Computed values

* BaRe2Si2 (barium rhenium silicide) (I4/mmm, No. 139), species: Sc: r2SCAN meta-GGA energy given off on taking up solid Sc 1.86 eV per Sc atom, mass that the first step takes up as Sc 4.0 %